Computed values

crystal & space group & system & theory & remark & result \\
\hline
TiCoSi & P$\bar{6}$2m, no. 189 & +2.4% [11$\bar{2}$0] uniaxial strain & OFR2 & - & average DOS within approximately ±0.2 eV of the Fermi level 0.745 states/eV per atom; strain-induced change in total energy 5.522 meV/atom; uniaxial stress (+ tensile, − compressive) 5.849 GPa \\
Sr$_{2}$CdF$_{6}$ & Cmce, no. 64 & - & SevenNet-0 (machine-learned potential) & - & average volume per atom 16.1 Å3/atom \\
Li$_{2}$MgBr$_{4}$ & Cmmm, no. 65 & - & r2SCAN & - & electron–LO-phonon coupling constant α$_{e}$ 2.37; stabilisation energy of the electron polaron 92 meV; electron polaron effective mass 0.53 m0; dimensionless Fröhlich hole–phonon coupling constant 6.90; average longitudinal optical (LO) phonon energy 38 meV \\
RaSr$_{5}$O$_{6}$ & C2/m, no. 12 & - & r2SCAN & - & average Bader volume per Ra atom 26.8 Å^3; average Bader volume per Sr atom 17.3 Å^3; average Bader volume per O atom 17.5 Å^3 \\
Na$_{4}$RhO$_{4}$ & I4/m, no. 87 & - & r2SCAN & - & magnetic moment 0.00 μB/atom \\
C4H5ErN2O7S & P21/c & - & r²SCAN+rVV10 & - & electron effective mass parallel to the layers 15 m0; electron density-of-states effective mass 8.8 m0; conduction-band effective DOS at 300 K 6.5e+20 cm^-3; energy separation between the two lowest conduction bands 0.00 eV; effective mass of holes 2.3 m0; intralayer hole effective mass 1.6 m0 \\
Ti$_{5}$Ni$_{6}$Cu & Immm, no. 71 & - & r²SCAN+rVV10 & - & average DOS within approximately ±0.4 eV of the Fermi level 0.909 states/eV per atom \\
ordered InSb$_{0.6}$As$_{0.4}$ & C2, no. 5 & - & r2SCAN & - & average volume per atom 32.4 Å3/atom \\
CaCu$_{2}$P$_{2}$ & P4/nmm, no. 129 & - & r2SCAN & - & copper 3d occupation number per atom 9.7; band center ε_3d − E$_{F}$ of occupied Cu states -3.54 eV; phosphorus 3p occupation number per atom 4.2; band center ε_3p − E$_{F}$ of occupied P states -3.88 eV \\
Y$_{6}$SnTe$_{2}$Se$_{3}$ & C2/m, no. 12 & - & r²SCAN+rVV10 & - & yttrium 4d occupation number per atom 2.1; tin 5s occupation number per atom 1.3; band center ε_5s − E$_{F}$ of occupied Sn states -7.74 eV; tin 5p occupation number per atom 3.3; band center ε_5p − E$_{F}$ of occupied Sn states -2.01 eV; tellurium 5s occupation number per atom 1.6 \\
CrMnAs$_{2}$ & Pmn2$_{1}$, no. 31 & under biaxial strain of -0.5% in the (100) plane & HSEsol & doubtful: it relaxed to a cell whose proportions differ from the given one's by over 8% & magnetic moment 1.74 μB/atom \\
RbNpVO$_{6}$ & C2, no. 5 & - & r2SCAN & - & convex hull distance ΔE$_{hull}$ 5 meV/atom; energy of cohesion 5.72 eV atom⁻¹; calculated density 4.62 g cm⁻³; formation enthalpy with spin-orbit coupling -2.752 eV atom⁻¹ \\
Pr$_{2}$Ti$_{2}$O$_{5}$S$_{2}$ & I4/mmm, no. 139 & - & r2SCAN & - & highest lattice vibrational frequency 1027 cm⁻¹; maximum longitudinal phonon frequency at the Gamma point 1027 cm⁻¹; DOS-weighted average phonon frequency ω$_{av}$ 302 cm⁻¹; θ$_{D}$ (from mean phonon frequency) 579 K; largest phonon DOS gap 103 cm⁻¹; phonon zero-point energy E$_{ZP}$ 56.2 meV/atom \\
Fe(CO3)(O2) & P1 & - & r²SCAN+U+rVV10 & - & E(VB) − E(VB−1) in the spin channel of the valence-band maximum 0.10 eV \\
NaGaGe & P6$_{3}$/mmc, no. 194 & - & HSE06 & - & computed band gap E$_{g}$ 0.71 eV \\
WGeSi & I4mm & - & r2SCAN & - & bulk resistivity at room temperature 14.9 μΩ-cm \\
HgInAlSe$_{4}$ & I$\bar{4}$, no. 82 & - & HSE06 & - & computed minimum direct band gap 1.86 eV; computed electronic band gap E$_{g}$ with SOC included 1.72 eV; computed direct band gap with SOC 1.72 eV \\
CsLiB$_{2}$Cl$_{8}$ & R$\bar{3}$, no. 148 & - & r²SCAN+SOC & - & VB spin splitting 0.00 meV; valence-band spin-splitting coefficient α 0.00 eV Å; magnitude of the conduction-band spin splitting 0.00 meV; conduction-band spin-splitting constant α 0.00 eV Å \\
pyrite-type RhO$_{2}$ & - & - & r2SCAN & - & ε$_{2}$ at 3 eV excluding the intraband (Drude) term 7.3; ε$_{2}$ at 5 eV excluding the intraband (Drude) term 13 \\
Hf$_{5}$Ge$_{3}$ & P6$_{3}$/mcm, no. 193 & (10$\bar{1}$1)-oriented surface, outermost layer 2 Hf, subsurface Ge & r2SCAN & - & vacuum work function 3.52 eV \\
Bi$_{2}$O$_{2}$Te & I4/mmm, no. 139 & under biaxial strain of +0.8% in the (110) plane & MACE-MPA-0 (machine-learned potential) & without LO-TO splitting & highest Γ-point phonon frequency 403 cm⁻¹ \\
Ca$_{3}$As$_{2}$ & P$\bar{3}$m1, no. 164 & (10$\bar{1}$1)-oriented surface, outermost layer Ca, subsurface As, from the bulk band edges & r²SCAN+rVV10 & - & surface ionisation energy 3.07 eV \\
Ca$_{2}$Y & P$\bar{3}$m1, no. 164 & - & r2SCAN & - & unscreened plasma energy of the conduction electrons 2.19 eV; energy of the lowest plasmon mode 4.30 eV; width of the transparency window above the plasmon 0.00 eV; plasmonic quality factor −ε$_{1}$/ε$_{2}$ at 633 nm 0.76; percentage of solar radiation absorbed by an opaque slab 39 %; visible transmittance T$_{vis}$ at a film thickness of 10 nm 48 % \\
Ti3RhSi3 & Cmcm & - & r2SCAN & - & average Bader charge of Ti 1.35 e; average Bader charge of Rh -1.62 e; average Bader charge of Si -0.81 e \\